{"formula": "Sc2PdIn8", "sg": "P4/mmm", "xc": "r2SCAN meta-GGA", "energy above the hull (EAH) [meV atom⁻¹]": 8, "cohesion energy [eV per atom]": 3.27, "Fermi-level density of states [per eV per atom]": 0.38, "bare linear specific-heat coefficient γb [mJ/(mol K²)]": 9.9, "theoretical density [g/cc]": 7.52}
{"formula": "Cs2Cu3Au3S4", "sg": "P-3m1", "xc": "r2SCAN+rVV10, harmonic", "first phonon band gap edge ratio from r2SCAN (upper/lower, 1 when there is no gap)": 2.08, "phonon zero-point energy computed with the r2SCAN functional [meV atom⁻¹]": 28.5, "entropy of lattice vibrations at 298 K at the r2SCAN level [J/(mol K)]": 510}
{"formula": "CuPdS2", "sg": "Pmna", "xc": "r2SCAN meta-GGA", "energy above the hull (EAH) [meV atom⁻¹]": 35, "cohesion energy [eV per atom]": 3.82, "Fermi-level density of states [per eV per atom]": 0.29, "bare linear specific-heat coefficient γb [mJ/(mol K²)]": 2.68, "theoretical density [g/cc]": 5.30}
{"formula": "ScNbS4", "sg": "C2/m", "xc": "r2SCAN+rVV10", "energy above the hull (EAH) [meV atom⁻¹]": 78, "cohesion energy [eV per atom]": 5.36, "Fermi-level density of states [per eV per atom]": 0.04, "bare linear specific-heat coefficient γb [mJ/(mol K²)]": 0.60, "theoretical density [g/cc]": 3.49}
{"formula": "NbCoNiAl", "sg": "F-43m", "case": "(1 1 0) face, t_film = 6.3 Å", "xc": "PBEsol+DMFT", "Sommerfeld coefficient γ [mJ/(mol K²)]": 8.348}
{"formula": "BaMoRuAs2", "sg": "I-4m2", "xc": "PBEsol+DMFT", "Sommerfeld coefficient γ [mJ/(mol K²)]": 16.725}
{"formula": "MgPt4", "sg": "I4/m", "xc": "r2SCAN meta-GGA", "energy above the hull (EAH) [meV atom⁻¹]": 84, "cohesion energy [eV per atom]": 5.32, "Fermi-level density of states [per eV per atom]": 0.94, "bare linear specific-heat coefficient γb [mJ/(mol K²)]": 11.10, "theoretical density [g/cc]": 17.42, "formation energy with SOC [eV per atom]": -0.415}
{"formula": "Ag2CuRhO4", "sg": "P2/m", "xc": "r2SCAN meta-GGA", "energy above the hull (EAH) [meV atom⁻¹]": 0.0, "cohesion energy [eV per atom]": 3.94, "Fermi-level density of states [per eV per atom]": 0.05, "bare linear specific-heat coefficient γb [mJ/(mol K²)]": 0.96, "theoretical density [g/cc]": 7.57}
{"formula": "TaIr2Co", "sg": "Ama2", "xc": "PBEsol+DMFT", "Sommerfeld coefficient γ [mJ/(mol K²)]": 6.420}
{"formula": "La3RuAl3Si2", "sg": "P-62m", "xc": "r2SCAN meta-GGA", "energy above the hull (EAH) [meV atom⁻¹]": 58, "cohesion energy [eV per atom]": 4.92, "Fermi-level density of states [per eV per atom]": 0.50, "bare linear specific-heat coefficient γb [mJ/(mol K²)]": 10.62, "theoretical density [g/cc]": 5.47}
{"formula": "HfTiTe4", "sg": "P2/m", "case": "at 1.5 gigapascals", "xc": "PBEsol+DMFT", "Sommerfeld coefficient γ [mJ/(mol K²)]": 5.328}
{"formula": "BaAuAlSn2", "sg": "I4mm", "xc": "r2SCAN meta-GGA", "energy above the hull (EAH) [meV atom⁻¹]": 51, "cohesion energy [eV per atom]": 3.69, "Fermi-level density of states [per eV per atom]": 0.35, "bare linear specific-heat coefficient γb [mJ/(mol K²)]": 4.10, "theoretical density [g/cc]": 7.55, "formation energy with SOC [eV per atom]": -0.580}
{"formula": "Ba4TeSeI2", "sg": "P2/m", "xc": "r2SCAN+rVV10", "Cv(50 K) [J/(mol K)]": 124.0, "Cv(100 K) [J/(mol K)]": 174.4, "Cv(200 K) [J/(mol K)]": 192.8, "Cv(298 K) [J/(mol K)]": 196.8, "Cv(600 K) [J/(mol K)]": 198.4, "Cv(1000 K) [J/(mol K)]": 199.2}
{"formula": "MgZrPdIn", "sg": "F-43m", "xc": "PBEsol+DMFT", "Sommerfeld coefficient γ [mJ/(mol K²)]": 3.932}
{"formula": "Hf4AuC3", "sg": "P6_3/mmc", "xc": "r2SCAN meta-GGA", "energy above the hull (EAH) [meV atom⁻¹]": 9, "cohesion energy [eV per atom]": 7.42, "Fermi-level density of states [per eV per atom]": 0.46, "bare linear specific-heat coefficient γb [mJ/(mol K²)]": 8.64, "theoretical density [g/cc]": 13.6, "formation energy with SOC [eV per atom]": -0.965}
{"formula": "Ag7Se3F", "sg": "Cm", "xc": "r2SCAN meta-GGA", "energy above the hull (EAH) [meV atom⁻¹]": 66, "cohesion energy [eV per atom]": 2.86, "Fermi-level density of states [per eV per atom]": 0.14, "bare linear specific-heat coefficient γb [mJ/(mol K²)]": 3.6, "theoretical density [g/cc]": 7.84}
{"formula": "Sr2CaPd7B2", "sg": "R-3m", "xc": "r2SCAN meta-GGA", "energy above the hull (EAH) [meV atom⁻¹]": 20, "cohesion energy [eV per atom]": 4.52, "Fermi-level density of states [per eV per atom]": 0.18, "bare linear specific-heat coefficient γb [mJ/(mol K²)]": 5.0, "theoretical density [g/cc]": 7.87}
{"formula": "Sc6NiRh", "sg": "I4/mmm", "xc": "r2SCAN meta-GGA", "energy above the hull (EAH) [meV atom⁻¹]": 72, "cohesion energy [eV per atom]": 4.62, "Fermi-level density of states [per eV per atom]": 0.75, "bare linear specific-heat coefficient γb [mJ/(mol K²)]": 14.08, "theoretical density [g/cc]": 4.32}
{"formula": "YAuSnS3", "sg": "Pnma", "xc": "r2SCAN meta-GGA", "Cv(50 K) [J/(mol K)]": 53.4, "Cv(100 K) [J/(mol K)]": 94.2, "Cv(200 K) [J/(mol K)]": 129.0, "Cv(298 K) [J/(mol K)]": 139.2, "Cv(600 K) [J/(mol K)]": 147.0, "Cv(1000 K) [J/(mol K)]": 148.8}
{"formula": "amorphous Ta61Bi29Al10 oxide", "xc": "r2SCAN+rVV10", "remark": "a learned potential made the glass", "S_vib(300 K) [k_B per atom]": 2.63, "zero-point energy (ZPE) [meV atom⁻¹]": 67.9}
{"formula": "LaZr2Ir2", "sg": "I4/mmm", "xc": "r2SCAN meta-GGA", "energy above the hull (EAH) [meV atom⁻¹]": 0.0, "cohesion energy [eV per atom]": 6.77, "Fermi-level density of states [per eV per atom]": 0.68, "bare linear specific-heat coefficient γb [mJ/(mol K²)]": 8.00, "theoretical density [g/cc]": 10.26, "formation energy with SOC [eV per atom]": -0.856}
{"formula": "barium orthotellurate (Ba3TeO6)", "sg": "R-3", "xc": "r2SCAN meta-GGA", "Cv(50 K) [J/(mol K)]": 55, "Cv(100 K) [J/(mol K)]": 110, "Cv(200 K) [J/(mol K)]": 174, "Cv(298 K) [J/(mol K)]": 206, "Cv(600 K) [J/(mol K)]": 237, "Cv(1000 K) [J/(mol K)]": 245}
{"formula": "InTaS2", "sg": "P6_3/mmc", "xc": "r2SCAN+rVV10", "energy above the hull (EAH) [meV atom⁻¹]": 41, "cohesion energy [eV per atom]": 5.27, "Fermi-level density of states [per eV per atom]": 0.36, "bare linear specific-heat coefficient γb [mJ/(mol K²)]": 3.40, "theoretical density [g/cc]": 7.44, "formation energy with SOC [eV per atom]": -0.976}
{"formula": "Ce2Mg17Ru4", "sg": "I-42m", "xc": "r2SCAN meta-GGA", "energy above the hull (EAH) [meV atom⁻¹]": 0.0, "cohesion energy [eV per atom]": 2.90, "Fermi-level density of states [per eV per atom]": 0.44, "bare linear specific-heat coefficient γb [mJ/(mol K²)]": 24.2, "theoretical density [g/cc]": 3.76}